First-principles data

When KH2PO3S [Cm] is calculated with r²SCAN, the bulk modulus K is 26 GPa.

We ran Boltzmann equation in the hybrid HSE06 on Be2GeSiN4 [I-4] and found that its coherence (tunnelling) conductivity normalised to total κ_L at room temperature (HSE06 + BTE) is 0.08 %, its κ_ph anisotropy ratio (max/min, 300 K, HSE06-BTE) is 1.22, its smallest principal value of the HSE06 BTE lattice thermal conductivity tensor at room temperature is 92.21 W m-1 K-1, its average phonon linewidth-to-frequency ratio at room temperature from the Boltzmann transport equation with HSE06 is 0.18 % and its average lattice thermal conductivity at room temperature (HSE06) is 99.0 W m-1 K-1.

We ran r2SCAN+U on PbCdCoO4 [Imma] and found that its T_N is 9.8 K, its mean-field ordering temperature is 17 K, its Curie–Weiss θ is -38 K, its magnon bandwidth is 4.2 meV, its maximum spin-wave velocity is 2.4 km/s and its minimum spin-wave velocity is 0.83 km/s.

When Hg2In2ZrCl6 [C2/m] is calculated with HSE, the computed direct gap E_g^dir is 1.38 eV, the computed energy gap including spin-orbit interaction is 1.32 eV and the computed min. direct gap (incl. SOC) is 1.32 eV.

When C3H7ClFN [P21/c] is calculated with r2SCAN+rVV10, the elastic stiffness C46 is 1.3 GPa.

When Cd2Zn2S3Se [Cmm2] (uniaxial [010] strain of +1.2%) is calculated with r²SCAN, the static dielectric constant κ is 9.

When Cs2SiCl6 [Fm-3m] is calculated with AM05, the lowest zone-center optical phonon frequency (negative if imaginary) is 42.01 1/cm.

When GdNiAl4 [Cmcm] is calculated with r²SCAN, the logarithmic volume derivative of the magnetic moment is 0.07 and the bulk modulus under hydrostatic loading is 96.9 GPa.

We ran r²SCAN on PbCrTeO6 [C2] and found that its splitting between the top valence band and the next same-spin band is 0.26 eV.

We ran r²SCAN on Co3Al9Si [P63/mmc] and found that its d_NN(Co–Al) is 2.37 Å and its d_NN(Co–Si) is 2.41 Å.

When Al5P2Sb3 [C2] is calculated with vdW-DF-C09, the computed energy gap is 1.2 eV.

When BaCu2P4 [Fddd] is calculated with r²SCAN, the zz component of the Ba electric-field-gradient tensor in its principal axis system is 9.94 ×10²¹ V/m², the asymmetry parameter of the electric field gradient at Ba is 0.14, the Ba NQCC (absolute value) is 56.7 MHz, the Ba NQR frequency ν_NQR (highest line) is 28.5 MHz, the zz component of the Cu electric-field-gradient tensor in its principal axis system is 1.54 ×10²¹ V/m² and the asymmetry parameter of the electric field gradient at Cu is 0.48.

We ran r2SCAN shifted to the HSE06 gap on Na3RhH4 [Cmcm] and found that its static refractive index n(0) is 2.35, its ε_∞ is 5.52, its long-wavelength birefringence is 1.010, its birefringence at 589 nm is 0.488, its energy at which direct absorption first reaches 1 per micrometre is 1.55 eV and its computed absorption threshold measured from the band-gap energy is 0.05 eV.

We ran PET-OMat-S (machine-learned potential) on Fe12Mn3Ni [Pm-3m] and found that its shear modulus (VRH average) is 75.95 GPa, its E_Hill is 197.3 GPa, its C11 is 225.8 GPa, its C12 is 132.7 GPa, its C44 is 105.4 GPa and its Poisson's ratio (Hill) is 0.299.

We ran HSE on aluminum at the zinc position adjacent to an oxygen vacancy (Al_Zn–V_O) in InGaZnO4 (IGZO) [P2/m] (ordered alloy phase) and found that its association energy for Al_Zn^{1+} + V_O^{2+} → (Al_Zn-V_O)^{3+} (isolated defects minus complex) is -0.85 eV and its association energy for Al_Zn^{1+} + V_O^{0} → (Al_Zn-V_O)^{1+} (isolated defects minus complex) is -0.42 eV.

When LaC2IO6 [C2/c] (at 300 K) is calculated with r²SCAN, the cubic anharmonicity of the forces at classical thermal amplitudes as a percentage of the harmonic term is 12.